At the r²SCAN with HSE06's shift level, amorphous Sb32Ge20Te48 (remark: a learned potential made the glass; this method failed a lab check: Tauc gap, between like materials) shows a calculated Eg (Tauc) of 0.451 eV.